{"compound": "rhombohedral RbNa6Zn8InF24", "space_group": "R3", "method": "r²SCAN+rVV10", "STH binding energy [eV]": 1.57, "ε_STH − ε_VBM [eV]": 3.10}
{"compound": "cubic BaLa2O4", "space_group": "Fd-3m", "method": "r2SCAN meta-GGA", "STH binding energy [eV]": 0.47, "ε_STH − ε_VBM [eV]": 1.25}